MgPtBi in #216 / r²SCAN / 5d-projected local density of states at the Fermi level per eV per platinum atom: 0.25 / 6s-projected local density of states at the Fermi level per eV per bismuth atom: 0.017 / 6p-projected local density of states at the Fermi level per eV per bismuth atom: 0.63
CaZn2P2 in #164, at 300 kelvin / r²SCAN / phonon frequency at which cumulative κ_lat reaches 50% of the total: 64 1/cm / phonon frequency at which cumulative κ_lat reaches 90% of the total: 120 1/cm
Ca2NpMoO6 in #14 / r2SCAN+U / absolute value of the spin moment μS at the Np site (SOC included): 1.86 Bohr magnetons / absolute value of the spin moment μS at the Mo site (SOC included): 1.68 Bohr magnetons / net spin magnetisation including spin-orbit coupling: 4.88 μB per formula unit
C12H24MnN6O8 in #2 / r2SCAN+rVV10 / average electron effective mass: 8.50 m_e
KWF6 in #71 / r2SCAN+U / hull distance: 20 meV atom⁻¹ / density: 2.99 g/cm³
Sc2CBr2 in R-3m / r2SCAN+rVV10 / m* of holes parallel to the (001) plane: 0.75 m_e / c-axis hole mass mh,c: 13 m_e
CdPdF4 in I4/mcm / r²SCAN / hull distance: 25 meV atom⁻¹ / cohesion energy: 3.38 eV atom⁻¹ / density: 6.24 g/cm³
Ba3Ti3O8 in #2, neutral Ba-site vacancy, 2i, frac. coords. 0.34 0.33 0.67, μ_Ba at the Ba-rich limit / r2SCAN+U / change in net magnetic moment: 2 Bohr magnetons
Hg3S2I2 in #74 / r2SCAN+rVV10 / stiffness coefficient c11: 30.2 GPa / stiffness coefficient c12: 20.6 GPa / stiffness coefficient c13: 22.2 GPa / stiffness coefficient c22: 25.2 GPa / stiffness coefficient c23: 18.7 GPa / stiffness coefficient c33: 29.1 GPa
K2AlRhSeS3 in #8, superlattice with 1/1 periodicity / PET-OMAD-S+D3(BJ) (machine-learned potential) / bulk modulus B0: 66 GPa
BaCu2Si3 in #63 / r²SCAN / D(EF): 0.36 per eV per atom
Hf2(CN2)N2 in #164, n-type conduction / r2SCAN with spin–orbit coupling / Seebeck coefficient (1e+18 cm⁻³ doping, 600 K): -657 μV/K / Seebeck coefficient (1e+19 cm⁻³ doping, 600 K): -459 μV/K / Seebeck coefficient (1e+20 cm⁻³ doping, 600 K): -263 μV/K / Seebeck coefficient (1e+21 cm⁻³ doping, 600 K): -85 μV/K
TaFeAl in #74 / r²SCAN / shortest Fe–Fe distance: 2.44 Å / minimum iron–aluminum bond distance d_min: 2.47 Å / minimum tantalum–aluminum bond distance d_min: 2.89 Å
Sr2MgSbO6 in Fm-3m / r²SCAN / average partial charge on strontium by Bader partitioning: 1.64 e / average partial charge on magnesium by Bader partitioning: 1.77 e / average partial charge on antimony by Bader partitioning: 3.09 e / average partial charge on oxygen by Bader partitioning: -1.36 e
LuRh3B2 in P6/mmm / r²SCAN / enthalpy of formation: -0.76 eV atom⁻¹
Rb2Pd3ZrS6 in Fmmm / r2SCAN shifted to the HSE06 gap / calculated E_onset − Eg: 0.51 eV / photon energy at which the direct absorption coefficient reaches 10 μm⁻¹: 2.84 eV / direct absorption coefficient at 589 nm: 0.00 per μm / maximum theoretical PV efficiency for a 0.5-micrometer-thick absorber (direct absorption only): 8.1 %
La2Pt3CuSn4 in #115 / r²SCAN / volume per atom: 22.5 Å³ per atom
Fm-3m PbSe(111) on P63/mmc Li3P(10-10) / r2SCAN+rVV10 with HSE06 band edges / VBO (PbSe − Li3P): 0.54 eV
C15H7FO2 in #2 / r2SCAN+rVV10 / average electron effective mass: 31.00 m_e
AgZnNiF6 in C2/c / HSE06 / calculated Eg: 2.09 eV
Y2GeBr2 in R-3m / r2SCAN+rVV10 / stiffness coefficient c11: 85.8 GPa / stiffness coefficient c12: 21.2 GPa / stiffness coefficient c13: 11.9 GPa / stiffness coefficient c33: 33.6 GPa / stiffness coefficient c44: 10.1 GPa / stiffness coefficient c14: -3.8 GPa
MgAgCu2(100) surface in #139, film thickness 3.8 Å / PBEsol / D(E) averaged from about 0.2 eV below to about 0.2 eV above EF: 0.419 states/eV per atom
Zn2MnNpO6 in #148 / r2SCAN+U / Nv at 300 K: 6.3e+19 cm^-3 / energy offset ΔE to the next same-spin valence band: 0.41 eV / E_VBM − E_VBM(opposite spin): 1.64 eV
Au3TaTe4 in #215, temperature: 300 / derived from AMSET without the carriers' screening of phonons (r2SCAN's bands fitted to HSE06's, with spin-orbit coupling), and from the phonons' Boltzmann equation (r2SCAN+rVV10) / ZT_max (n-type, T = 900 K, κph scaled from 300 K): 2.11
KLiCoCl4 in #11 / r2SCAN+U+rVV10 / average volume of potassium atoms by Bader partitioning: 21.4 Å³ / average volume of lithium atoms by Bader partitioning: 3.9 Å³ / average volume of cobalt atoms by Bader partitioning: 12.6 Å³ / average volume of chlorine atoms by Bader partitioning: 32.9 Å³
LuMoO4(010) surface in #15, terminated by 2 O over Lu, from the bulk band edges / r2SCAN+U / E_vac − E_CBM: 4.90 eV
Cs2CaMnF6 in #225 / r2SCAN+U / Vzz(Cs): 0.00 ×10²¹ V/m² / Vzz(Ca): 0.00 ×10²¹ V/m² / Vzz(Mn): 0.00 ×10²¹ V/m² / Vzz(F): 4.31 ×10²¹ V/m² / F quadrupolar asymmetry parameter ηQ: 0.00
K3IrCl7 in #8 / r2SCAN+rVV10 / effective mass of electrons along the crystallographic b axis: 8.6 m_e / me*[100]: 15 m_e
Sr5(PO4)3Br in P63/m / r²SCAN / electron polaron coupling constant α: 3.06 / electron-polaron binding energy Eb: 139 meV / polaron mass for electrons: 0.85 m_e / average LO phonon energy: 44 meV
Ac3Ni2AlO9 in #164 / r2SCAN+U / saturation magnetisation μ_0M_s: 0.13 T / spin polarization at the Fermi level: 100 %
K4CuAuSb2 in #12 / r2SCAN+rVV10 / volume per atom: 32.1 Å³ per atom
wolframite-type GaTaO4 in #13 / r²SCAN / Vzz(Ga): 1.48 ×10²¹ V/m² / Ga quadrupolar asymmetry parameter ηQ: 0.63 / Ga NQCC (absolute value): 6.12 MHz / highest ν_NQR(Ga): 3.26 MHz / Vzz(Ta): 19.8 ×10²¹ V/m² / Ta quadrupolar asymmetry parameter ηQ: 0.33